monoclinic Mg3 N6 Sc2 U1 (space group C2/m, No. 12)
functional: DFT-r2SCAN
d_NN(U–N): 2.17 angstrom
d_NN(Sc–N): 2.23 angstrom
d_NN(Mg–N): 2.27 angstrom

cubic B6 Be13 C2 Si3 (space group I-43m, No. 217)
functional: DFT-r2SCAN
shear elastic modulus: 200 GPa
E: 433 GPa

hexagonal Al3 Cu1 Mg3 Si2 (space group P-62m, No. 189)
functional: DFT-r2SCAN
volume-normalised absorption cross-section of a small spherical particle in water over 400–700 nm: 8.0 μm²/μm³
volume-normalised absorption cross-section of a small spherical particle in water over 700–1350 nm: 2.3 μm²/μm³

tetragonal Ca1 P2 Pt4 (space group P4₂/mnm, No. 136)
functional: DFT-r2SCAN
imaginary dielectric function ε_2 (interband only) at 3 eV: 9.9
imaginary dielectric function ε_2 (interband only) at 5 eV: 6.7

orthorhombic Ga3 Mg1 (space group Pmm2, No. 25)
functional: DFT-r2SCAN
mean atomic volume: 18.3 Å3/atom

monoclinic Au2 Co1 Sn6 (space group P2₁/c, No. 14)
functional: DFT-r2SCAN
calculated band gap with SOC: 0.00 eV

monoclinic As2 Ca1 O1 S3 (space group Cm, No. 8)
functional: DFT-PBEsol
formation energy per atom: -0.89 eV per atom

KAg2YCl6 (space group R-3)
functional: optB86b-vdW
remark: doubtful: it includes the strain energy of another functional's geometry
formation energy per atom: -1.65 eV per atom

hexagonal In3 O4 P1 (space group P6₃, No. 173), In self-interstitial (Inᵢ), in the growth that favours it most
functional: r2SCAN with HSE06 band edges
midgap formation energy: 0.85 eV

AgCu7 (space group P4/mmm), (110) surface, 9.2 Å film
functional: BEEF-vdW
electronic density of states near the Fermi level (within about 0.2 eV): 0.290 states/eV per atom

tetragonal As1 Cu1 La1 P1 (space group I4/mmm, No. 139)
functional: DFT-r2SCAN
unscreened intraband plasma energy: 4.96 eV
minimum principal-axis bare plasma energy ħω_p,min: 0.88 eV
ħω of the lowest plasmon: 15.14 eV
absorptance averaged over the solar spectrum in the opaque limit: 48 %
luminous transmittance of a 10 nm thick film: 37 %
energy width ΔE of the hyperbolic window: 0.93 eV

LiZn2InS4 (space group I-42m)
functional: DFT-r2SCAN
density of states effective mass for electrons: 0.26 m_e
conduction-band effective DOS at 300 K: 3.3e+18 per cm³
splitting between the lowest and second-lowest conduction bands: 1.22 eV
effective hole mass: 0.94 m_e
m_dh*: 2.5 m_e
valence band effective density of states N_v at 300 K: 1e+20 per cm³